Crystal & Space group & Case & Method & Remark & CBM effective mass [m₀] \\
\hline
rhombohedral In$_2$GaAlP$_4$ & R3m & - & LAK & - & 0.18 \\
CsRbNaAs & P63mc & at 1 GPa & DFT (r2SCAN) & - & 0.18 \\
tetragonal Mg$_2$KInS$_4$ & I$\bar{4}$2m & - & DFT-PBEsol & - & 0.25 \\
NaAlSe2 & I-42d & - & hybrid DFT (HSE06) & - & 0.23 \\
monoclinic Sr$_2$Cu(BO$_3$)$_2$ & P2$_1$/c & - & DFT (r2SCAN) & - & 9.00 \\
orthorhombic PbY$_2$NpO$_8$ & Cmmm & - & DFT (r2SCAN) & - & 1.30 \\
rhombohedral Sc$_6$WO$_{12}$ & R$\bar{3}$ & -2.4% biaxial strain in the (0001) plane & DFT-PBEsol & doubtful & 3.02 \\
orthorhombic Hf$_2$N$_2$Se & Immm & - & r2SCAN+D3(BJ) & doubtful & 0.45 \\
monoclinic C$_{10}$H$_8$I$_2$N$_2$Pt & C2/c & at 2 GPa & r2SCAN+D3(BJ)-ATM & doubtful & 2.50 \\
wolframite-type nickel molybdate & - & - & r2SCAN+U & - & 2.40 \\
cubic MgZnC & F$\bar{4}$3m & 1 + 1 superlattice & DFT (r2SCAN) & - & 0.10 \\
rhombohedral HgCd$_3$Br$_8$ & R$\bar{3}$m & - & r2SCAN+rVV10 & - & 0.40 \\
tetragonal Rb$_2$NbSeCl$_5$ & I4mm & - & DFT (r2SCAN) & doubtful & 2.06 \\
orthorhombic RbAgO$_2$ & Cmcm & - & DFT (r2SCAN) & - & 1.50 \\
orthorhombic PbGdCuSe$_3$ & Cmcm & - & r2SCAN+rVV10 & - & 0.77 \\
orthorhombic LiBa$_3$Ru$_2$O$_9$ & Cmcm & - & DFT (r2SCAN) & - & 6.30 \\
tetragonal BeZnTe$_2$ & I$\bar{4}$2d & - & MS0 & - & 0.35 \\
trigonal AcFeIO$_6$ & P312 & - & DFT (r2SCAN) & - & 3.50 \\
tetragonal Cs$_2$MoI$_2$Cl$_4$ & I4/mmm & - & r2SCAN+U+rVV10 & - & 6.10 \\
CuSCO3F3 & R-3 & - & r2SCAN+D3(BJ) & - & 1.03 \\
C9H6O & P212121 & - & r2SCAN+rVV10 & - & 3.20 \\
monoclinic Ba$_2$ScV$_3$O$_{11}$ & P2$_1$/c & - & DFT (r2SCAN) & - & 7.10 \\
triclinic HgB$_4$O$_6$F$_2$ & P$\bar{1}$ & - & DFT (r2SCAN) & - & 1.10 \\
trigonal CsAgV$_2$Cl$_8$ & P$\bar{3}$ & - & r2SCAN+U+rVV10 & - & 13.00 \\
Sn2ZnO3 & Pmmn & - & rVV10 & - & 0.42 \\
orthorhombic Al$_4$SnO$_7$ & Pmn2$_1$ & - & DFT (r2SCAN) & - & 0.66 \\
monoclinic C$_{12}$H$_{20}$F$_2$GeN$_2$O$_2$ & C2/c & - & r2SCAN+rVV10 & - & 4.20 \\
orthorhombic RbNa$_2$PdO$_2$ & Pnnm & - & DFT (r2SCAN) & - & 11.00 \\
orthorhombic CaY$_2$Ge$_4$O$_{12}$ & Cmme & - & DFT (r2SCAN) & - & 0.45 \\
tetragonal Ca$_4$PbSn & P4/mmm & - & DFT (r2SCAN) & - & 0.46 \\
C3H12InN & R3m & at 3 GPa & r2SCAN+D3(BJ) & doubtful & 2.13 \\
monoclinic In$_2$PbCl$_2$Br$_2$ & C2/m & -2.4% biaxial strain in the (001) plane & DFT (LDA) & - & 0.54 \\